{"compound": "GeClBr", "space_group": "C2/m", "method": "r2SCAN+rVV10", "minimum first-shell distance around Ge [Å]": 2.356, "longest Ge–neighbour distance in the first coordination sphere [Å]": 3.400}